First-principles data

SrN2 (P4_2/mnm, tetragonal) was studied in r2SCAN meta-GGA, where its average net Bader charge per Sr atom equals 1.54 e and its average net Bader charge per N atom equals -0.77 e.
AuAsOSe (P21) was studied in r2SCAN meta-GGA, where its average net Bader charge per Au atom equals 0.03 e, its average net Bader charge per As atom equals 1.40 e, its average net Bader charge per O atom equals -1.21 e and its average net Bader charge per Se atom equals -0.22 e.
BaGe2Br6 (C2/m, monoclinic) was studied in r2SCAN+rVV10, where its average net Bader charge per Ba atom equals 1.58 e, its average net Bader charge per Ge atom equals 0.99 e and its average net Bader charge per Br atom equals -0.59 e.
B2 PbSe was studied in r2SCAN+rVV10, where its average net Bader charge per Pb atom equals 0.92 e and its average net Bader charge per Se atom equals -0.92 e.